Within r2SCAN, Na2CaZnAs2 in Pmc21, no. 26 is found to have a hole eff. mass (a direction) of 0.22 mₑ, a hole effective mass along c of 1.0 mₑ and a b-axis hole effective mass of 17 mₑ.
Within r2SCAN, Mg6IrCu5 in Cmmm is found to have a perceptual lightness L* of 89, an a* of 0.00, a b* coordinate in CIELAB colour space of 4 and a CIE 1976 a,b chroma of 4.
BaPtCuSb2 in P4/nmm was studied in r2SCAN, where its resistivity × MFP, worst axis equals 49.2 ×10⁻¹⁶ Ω m².
ZrPTe in P4/nmm, no. 129 was studied in r2SCAN+rVV10, where its perceptual lightness L* equals 68, its a* equals 0.00, its b* coordinate in CIELAB colour space equals -7 and its CIE 1976 a,b chroma equals 7.
ZrW2C3 in Immm, no. 71 was studied in PET-OMAD-S (machine-learned potential), where its E_form equals -0.25 eV/atom.
Al6AsP2Sb3 in C2/m, no. 12 was studied in PET-OMAD-S (machine-learned potential), where its bulk modulus equals 75 GPa.
Within PBEsol, Zn3PrBi2 in P-3m1, no. 164 (+1.2% biaxial strain in the (0001) plane) is found to have a lattice strain perpendicular to the (0001) planes of -0.826 %.
Within r2SCAN+U, Zn2MnSbO6 in P1, no. 1 is found to have an energy above the convex hull of 41 meV per atom, a ρ of 6.25 g/cm³ and a ΔHf (incl. SOC) of -1.755 eV/atom.
lithium copper pyrophosphate in C2/c, no. 15 was studied in r2SCAN shifted to the HSE06 gap, where its refractive index for 589 nm light polarised parallel to the b-axis equals 1.57, its principal index of refraction at λ = 589 nm with vibration direction 14° from c equals 1.58 and its refractive index n at 11° from [100] (λ = 589 nm) equals 1.59.
Within r2SCAN + SOC, free holes in CuGa2AsTe2 in I-4m2, no. 119 (remark: The undoped crystal's own electrons and holes change the coefficient by 10 μV/K or more up to 10¹⁹ per cm³ at 600 K and up to 10¹⁹ at 900 K, and the second set's often at heavier doping and lower temperature too. Those values, of which some even have their sign reversed, hang on the gap, and on giving electrons and holes the same relaxation time. r2SCAN usually makes a gap too narrow. HSE06 gives these bands a gap of 0.77 eV) is found to have a 600 K Seebeck coefficient when doped to 1e+18 carriers per cubic centimeter of 96 μV K⁻¹, a 600 K Seebeck coefficient when doped to 1e+19 carriers per cubic centimeter of 326 μV K⁻¹, a 600 K Seebeck coefficient when doped to 1e+20 carriers per cubic centimeter of 176 μV K⁻¹ and a 600 K Seebeck coefficient when doped to 1e+21 carriers per cubic centimeter of 82 μV K⁻¹.
Within r2SCAN+rVV10, K7TaAs4 in Pmn21, no. 31 is found to have an n-type DOS effective mass of 2.1 mₑ, a NC (300 K) of 7.5e+19 cm^-3, an energy separation between the two lowest conduction bands of 0.10 eV, a mh of 5.6 mₑ, a density-of-states mass md* for holes of 8.2 mₑ and an effective density of states in the valence band at room temperature of 5.9e+20 cm^-3.
Cr3B4 in Immm, no. 71 was studied in PBEsol, where its spin moment at the Cr site equals 0.00 μ_B.
Within r2SCAN, NbCrIr6 in P-6m2 is found to have a largest local spin moment inside an integration sphere of 2.24 μ_B.
Within HSE06, HPOF2 in Pbca, no. 61 is found to have a computed band-gap energy of 8.99 eV.
Ca3PtP2 in Pnma, no. 62 was studied in r2SCAN, where its cohesive energy including spin-orbit coupling equals 4.24 eV/atom.
Within r2SCAN+rVV10 with HSE06 band edges, Sn(100) on top of Li2O(110) is found to have an n-type Schottky barrier of 3.69 eV.